Computed values

Task: estimate the r²SCAN with HSE06 band edges result for a Se self-interstitial in chalcopyrite silver gallium selenide.
Answer: zero-phonon line energy E_ZPL for capture of an electron by the defect with charge +1 1.04 eV, Franck–Condon shift for electron capture at charge +1 0.10 eV, luminescence band maximum for radiative capture of an electron by the defect with charge +1 0.94 eV and PL FWHM (300 K, electron capture, initial charge +1) 0.17 eV

Q: What does Boltzmann equation in the hybrid HSE06 give for BeGa2O4 (I-42d) (temperature: 300)?
A: The HSE06-BTE ⟨κ_l⟩ at 300 K is 26.09 W/(m·K), the smallest eigenvalue of the HSE06 κ_l tensor at 300 K is 25.5 W/(m·K), the κ_L anisotropy (max/min) at 300 K from the HSE06 phonon BTE is 1.06, the mode-averaged relative phonon linewidth ⟨Γ/ω⟩ (HSE06 + BTE, 300 K) is 0.61 % and the relative coherence contribution to the lattice thermal conductivity at 300 K (BTE, HSE06) is 1.34 %.

Task: estimate the r²SCAN+D3(BJ) result for strontium disilicide (SrSi2) (P6_3mc).
Answer: electronic DOS in a window of about ±0.2 eV centered on the Fermi energy 0.119 states/eV per atom

Q: What does r2SCAN give for Ca5LaAg6 (Cmmm)?
A: The main component V_zz of the EFG tensor at La is 1.69 ×10²¹ V/m², the La-site field-gradient asymmetry parameter is 0.81, the magnitude of C_Q(La) is 8.43 MHz and the frequency of the uppermost La NQR line is 1.68 MHz.

Q: What does HSE06 give for AgCuAl (Fmmm) (remark: without LO-TO splitting)?
A: The highest Γ-point phonon frequency is 310 cm⁻¹.

Q: What does r2SCAN give for MgNiAl (Pnma)?
A: The stiffness coefficient c44 is 59.3 GPa, the stiffness coefficient c55 is 29.7 GPa and the stiffness coefficient c66 is 76.5 GPa.

Q: What does r2SCAN give for TbIrIn (P-62m)?
A: The real part of the dielectric function at 633 nm is -0.75 and the dielectric loss factor ε″ at 633 nm wavelength is 14.

Q: What does r²SCAN+rVV10 give for ZrCoNi2P (Pmm2)?
A: The E_f is -0.74 eV per atom.

Q: What does r²SCAN+rVV10 give for monoclinic hafnium oxide (10-1) on top of fcc platinum(100) (remark: an idealized interface; this method failed its lab check)?
A: The inverse areal capacitance of the interface with ions free to relax is 0.8 m²/F and the added EOT (electronic + ionic response) is 0.3 Å.

Task: estimate the r2SCAN result for TlTaWO6 (Ima2).
Answer: mean vibrational wavenumber of the Tl sublattice 32 cm⁻¹, mean vibrational wavenumber of the Ta sublattice 172 cm⁻¹, mean vibrational wavenumber of the W sublattice 198 cm⁻¹ and mean vibrational wavenumber of the O sublattice 449 cm⁻¹

Q: What does r²SCAN+rVV10 give for K2Ac2PaTe6 (C2/m)?
A: The ΔE_hull is 41 meV/atom, the energy of cohesion is 4.38 eV per atom, the D_calc is 5.46 g/cm^3 and the ΔE_f with SOC is -1.522 eV per atom.

Q: What does r2SCAN give for Li5Ti10B24 (P2/m)?
A: The V/N is 9.9 Å³ per atom.